First-principles data

With r²SCAN, we obtain for EuZnSbF in P4/nmm a largest local spin moment inside an integration sphere of 6.75 μB.
Calculations on InGaBr4 in P2/c with r2SCAN+rVV10 shifted to the HSE06 gap yield a static index of refraction (electronic only) of 1.99, an ε∞ of 3.94, a real refractive index (589 nm) of 2.06, a long-wavelength Δn of 0.034, a Δn(589 nm) of 0.039 and an Abbe value of 19.
With r2SCAN+U, we obtain for triclinic SnV3O8 in P1, No. 1 a total magnetic moment per atom of 0.25 μB per atom.
With AMSET without the carriers' screening of phonons (r2SCAN's bands fitted to HSE06's, with spin-orbit coupling), we obtain for rhombohedral Cd5Te4S in R3m, No. 160 an AMSET hole drift mobility at T = 600 K of 36 cm² V⁻¹ s⁻¹, a peak thermoelectric power factor (PF) for holes calculated with AMSET at 600 K of 4.1 μW/(cm K²), a Seebeck coefficient calculated with AMSET at 600 K and a hole concentration of 10¹⁹ cm⁻³ of 263 μV/K, a ZT_max (p-type, T = 600 K, κph assumed) of 0.18, a second-best-axis μp at 600 K computed with AMSET of 53 cm² V⁻¹ s⁻¹ and a Fröhlich scattering rate for holes in the pristine material at 600 K of 103.2 per ps.
Calculations on monoclinic Sc3Sb2O2 in C2/m, No. 12 with r²SCAN yield a density of states at the Fermi energy including spin-orbit interaction of 0.15 per eV per atom.
With LAK, we obtain for tetragonal SnGeSi2C2 in I-4m2, No. 119 (1 + 1 superlattice) an electronic DOS in a window of about ±0.4 eV centered on the Fermi energy of 0.233 states/eV per atom.
With r²SCAN, we obtain for tetragonal Sc2CoIr3Si4 in P-4m2, No. 115 a worst-axis resistivity scaling figure of merit ρ0 × λ of 29.7 ×10⁻¹⁶ Ω m².
With r2SCAN+rVV10, we obtain for the interface between Ir(001) and LaInO3(100) (remark: this method failed a lab check: a work of adhesion's change between two substrates) a reversible work per unit area to separate the interface into two free surfaces of 2.43 J/m², an adhesion work (no more than twice the surface energy of the metal) of 2.43 J/m² and a Young's contact angle of 108 deg.
With r²SCAN, we obtain for tetragonal Ta2VMn in P4/mmm, No. 123 an interband contribution to ε2 at 0.5 eV of 61, an interband contribution to ε2 at 0.75 eV of 47, an interband contribution to ε2 at 1 eV of 36, an interband contribution to ε2 at 1.25 eV of 28, an interband contribution to ε2 at 1.5 eV of 26 and an interband contribution to ε2 at 2 eV of 22.
Calculations on orthorhombic Sr2Ga3Ge in Pmm2, No. 25 with r²SCAN yield a C44 of 32.8 GPa, a C55 of 55.3 GPa and a C66 of 32.9 GPa.
Calculations on orthorhombic YCo2SnC in Cmcm, No. 63 with r²SCAN yield a volume per atom of 15.2 Å^3/atom.
With HSE06 + SOC, we obtain for the junction between Al0.625Ga0.375As0.125Sb0.875 and AlSb, (001) orientation, at the in-plane lattice constant of GaSb a CBO (AlSb relative to Al0.625Ga0.375As0.125Sb0.875) of 0.008 eV, a VBO (Al0.625Ga0.375As0.125Sb0.875 relative to AlSb) of 0.123 eV, a calculated bandgap of Al0.625Ga0.375As0.125Sb0.875 of 1.325 eV and a calculated bandgap of AlSb of 1.456 eV.
With r²SCAN, we obtain for GaHfF5 in C2/c a ΔE_hull of 158 meV per atom, an atomization energy per atom of 5.25 eV atom⁻¹, a density ρ of 4.68 g/cm³ and a ΔEf with SOC of -3.303 eV atom⁻¹.
With r2SCAN+rVV10 shifted to the HSE06 gap, we obtain for monoclinic TlTaCl6 in C2/c, No. 15 a static index of refraction (electronic only) of 2.10, an ε∞ of 4.40, a real refractive index (589 nm) of 2.19, a long-wavelength Δn of 0.041, a Δn(589 nm) of 0.055 and an Abbe value of 15.
Calculations on Aurivillius Bi2NbO5F in Pca21, No. 29 with r2SCAN + SOC yield a magnitude of the valence-band spin splitting of 1 meV, a conduction-band spin splitting of 11 meV and a conduction-band spin-splitting constant α of 0.17 eV Å.
With r2SCAN + SOC, we obtain for monoclinic CsTlZnCl4 in P21/m, No. 11 a magnitude of the valence-band spin splitting of 0.00 meV, a valence-band linear Rashba/Dresselhaus spin-splitting coefficient of 0.00 eV Å, a conduction-band spin splitting of 0.00 meV and a conduction-band spin-splitting constant α of 0.00 eV Å.
Calculations on orthorhombic Mg3Y6Cu2Ni in Cmmm, No. 65 with GGA-PBEsol yield an electronic DOS in a window of about ±0.4 eV centered on the Fermi energy of 0.848 states/eV per atom, an ω_max(Γ) of the simulation cell of 221.7 cm^-1 and a mixing energy relative to MgY2Cu and MgY2Ni in the P4/mmm structure of -4.603 meV per atom.
Calculations on orthorhombic Ba3PdAg in Cmcm, No. 63 with r²SCAN yield a distance between the nearest barium and palladium atoms of 3.15 Å and a distance between the nearest barium and silver atoms of 3.43 Å.
With r²SCAN, we obtain for tetragonal SrBe2N2 in I4/mcm, No. 140 an isochoric specific heat capacity (298 K) of 0.580 J/g·K.
Calculations on BaMgO2 in P3121 with diffusion Monte Carlo on cohesion (with LDA's fixed nodes) yield a DMC cohesive energy of 5.01 eV atom⁻¹.
Calculations on tetragonal Lu3As2Se in I4/mmm, No. 139 with r2SCAN+rVV10 yield a calculated energy gap of 0.00 eV.
With r²SCAN, we obtain for hexagonal NiRhP in P-62m, No. 189 an absorption cross section per unit volume of a small sphere in water from 400 to 700 nm of 14 μm²/μm³ and an absorption cross section per unit volume of a small sphere in water from 700 to 1350 nm of 3.9 μm²/μm³.
Calculations on a film of Al on BAs(001) with r²SCAN yield an energy per unit interface area of 0.878 J/m².
With r²SCAN, we obtain for monoclinic Cu5Au in Cm, No. 8 a shear elastic modulus of 44.3 GPa, a Young's modulus of 121 GPa, a negative ratio of transverse to axial strain of 0.37, a density ρ of 11.3 g/cm³, a bulk modulus −V(∂P/∂V) of 157 GPa and a universal anisotropy factor AU of 1.1.